{"compound": "VCo2NiSi2", "space_group": "Pmn2_1", "method": "SevenNet-l3i5 (machine-learned potential)", "unit cell volume [Å³]": 140.0, "number of formula units Z": 2}
{"compound": "Ta3Co3Rh2", "space_group": "Amm2", "method": "SevenNet-0 (machine-learned potential)", "unit cell volume (16 atoms) [Å³]": 225.8, "volume per atom [Å³]": 14.11}
{"compound": "scheelite-type CaMoO4", "space_group": "I4_1/a", "method": "mBEEF", "cell volume V (Z = 4) [Å³]": 323.1}
{"compound": "Hf3Si", "space_group": "I-4", "method": "MACE-MPA-0 (machine-learned potential)", "cell volume V (Z = 8) [Å³]": 631.6}
{"compound": "Rb5Sr2Bi3", "space_group": "I4/mmm", "method": "PET-OMAD-S (machine-learned potential)", "unit-cell volume (Z = 2) [Å³]": 924.2, "volume per atom [Å³]": 46.21}
{"compound": "kesterite Cu2ZnGeTe4", "method": "PET-OMat-S (machine-learned potential)", "cell volume [Å³]": 448.1, "number of formula units Z": 2}
{"compound": "In4SiGeO2", "space_group": "C2", "method": "DFT (r2SCAN)", "volume of the conventional unit cell [Å³]": 344.4, "number of atoms in the cell": 16}
{"compound": "InRh3Te5", "space_group": "P2/m", "method": "DFT (r2SCAN)", "cell volume V (Z = 2) [Å³]": 423.7}
{"compound": "Ba2MnPuO6", "space_group": "Fm-3m", "method": "r2SCAN+U", "unit cell volume [Å³]": 586.8, "number of atoms in the cell": 40, "volume per atom [Å³]": 14.67}
{"compound": "2H-WS2", "method": "optB88-vdW", "unit cell volume (6 atoms) [Å³]": 110.8}
{"compound": "ordered ZnSe0.4Te0.6", "space_group": "I-4m2", "method": "hybrid DFT (HSE06)", "volume of the unit cell [Å³]": 531.5, "number of atoms in the cell": 20}
{"compound": "Th4OsBi3", "space_group": "P2/c", "method": "r2SCAN+rVV10", "unit cell volume [Å³]": 514.7, "number of atoms in the cell": 16}
{"compound": "SnSi3C4", "space_group": "P-43m", "method": "DFT-PBEsol", "conventional cell volume [Å³]": 92.53, "number of formula units Z": 1}
{"compound": "ScAu2Al", "space_group": "Fm-3m", "method": "DFT-PBEsol", "volume of the unit cell (Z = 4) [Å³]": 275.7}
{"compound": "HfFe3Co8Ga4", "space_group": "R-3m", "method": "DFT (r2SCAN)", "cell volume V (hexagonal axes) [Å³]": 573.1, "number of formula units Z": 3, "volume per atom [Å³]": 11.94}
{"compound": "Na2BaBiH", "space_group": "P4/mmm", "method": "r2SCAN+rVV10", "conventional cell volume [Å³]": 136.2, "number of formula units Z": 1, "volume per atom [Å³]": 27.25}